{"compound": "Sr2CoRuO6", "space_group": "C2/m", "method": "r2SCANh", "electronic band gap (r2SCANh hybrid meta-GGA) [eV]": 1.64, "offset of the lowest direct bandgap above the fundamental bandgap with the r2SCANh hybrid functional [eV]": 0.04}
{"compound": "CrSI", "space_group": "Pmmn", "method": "r2SCANh", "electronic band gap (r2SCANh hybrid meta-GGA) [eV]": 1.39, "offset of the lowest direct bandgap above the fundamental bandgap with the r2SCANh hybrid functional [eV]": 0.16}
{"compound": "Li4FeSb2", "space_group": "Cm", "method": "r2SCANh", "electronic band gap (r2SCANh hybrid meta-GGA) [eV]": 0.99, "offset of the lowest direct bandgap above the fundamental bandgap with the r2SCANh hybrid functional [eV]": 0.32}
{"compound": "Ag3CuF6", "space_group": "I4/m", "method": "r2SCANh", "electronic band gap (r2SCANh hybrid meta-GGA) [eV]": 0.80, "offset of the lowest direct bandgap above the fundamental bandgap with the r2SCANh hybrid functional [eV]": 0.10}
{"compound": "Ba2FeNbO6", "space_group": "P4/mmm", "method": "r2SCANh", "electronic band gap (r2SCANh hybrid meta-GGA) [eV]": 1.28, "offset of the lowest direct bandgap above the fundamental bandgap with the r2SCANh hybrid functional [eV]": 0.63}
{"compound": "BaMnF4", "space_group": "Cmc2_1", "method": "r2SCANh", "electronic band gap (r2SCANh hybrid meta-GGA) [eV]": 4.71, "offset of the lowest direct bandgap above the fundamental bandgap with the r2SCANh hybrid functional [eV]": 0.01}